{"formula": "Au4Ag5In(100) slab", "sg": "C2/m", "case": "14.5-Å-thick slab", "xc": "SG4", "D(E) averaged from about 0.2 eV below to about 0.2 eV above E_F [states/eV per atom]": 0.292}
{"formula": "Rh5CuAl4", "sg": "P4/mmm", "xc": "HSEsol", "D(E) averaged from about 0.2 eV below to about 0.2 eV above E_F [states/eV per atom]": 0.195}
{"formula": "Ga4N3As", "sg": "Pmm2", "xc": "r2SCAN meta-GGA", "D(E) averaged from about 0.2 eV below to about 0.2 eV above E_F [states/eV per atom]": 0.065}
{"formula": "HfZrIr6B", "sg": "F-43m", "case": "+3% biaxial strain in the (001) plane", "xc": "BEEF-vdW", "D(E) averaged from about 0.2 eV below to about 0.2 eV above E_F [states/eV per atom]": 0.442}
{"formula": "LaMg2Si2", "sg": "I4/mmm", "xc": "GGA-PBEsol", "D(E) averaged from about 0.2 eV below to about 0.2 eV above E_F [states/eV per atom]": 0.444, "isotropically averaged Drude plasma energy [eV]": 4.763, "ab-plane unscreened plasma frequency [eV]": 3.751, "ħω_p,c [eV]": 6.319, "orientationally averaged ρλ figure of merit [10⁻¹⁶ Ω m²]": 14.32, "ρλ figure of merit for basal-plane transport [10⁻¹⁶ Ω m²]": 21.61}
{"formula": "1T-zirconium(IV) telluride", "sg": "P-3m1", "case": "uniaxial strain ε = +3% along [1-100]", "xc": "r²SCAN+rVV10", "D(E) averaged from about 0.2 eV below to about 0.2 eV above E_F [states/eV per atom]": 0.199, "average electron speed at the Fermi level [10⁵ m/s]": 3.626}
{"formula": "MgTiAu4", "sg": "Cmmm", "xc": "r²SCAN+SOC", "D(E) averaged from about 0.2 eV below to about 0.2 eV above E_F [states/eV per atom]": 0.333}
{"formula": "Ti2InN", "sg": "R3m", "xc": "HLE17", "D(E) averaged from about 0.2 eV below to about 0.2 eV above E_F [states/eV per atom]": 0.671, "average electron speed at the Fermi level [10⁵ m/s]": 2.182}
{"formula": "V3W3N4(110) slab", "sg": "P4mm", "case": "4.1-Å-thick slab", "xc": "MS-B86bl", "D(E) averaged from about 0.2 eV below to about 0.2 eV above E_F [states/eV per atom]": 0.523}
{"formula": "LuO2", "sg": "P-1", "xc": "optB88-vdW", "D(E) averaged from about 0.2 eV below to about 0.2 eV above E_F [states/eV per atom]": 0.467}
{"formula": "Zr2O", "sg": "P42/mnm", "xc": "r²SCAN+SOC", "D(E) averaged from about 0.2 eV below to about 0.2 eV above E_F [states/eV per atom]": 0.461}
{"formula": "CaPdCuGe2", "sg": "I-4m2", "xc": "LAK", "D(E) averaged from about 0.2 eV below to about 0.2 eV above E_F [states/eV per atom]": 0.449}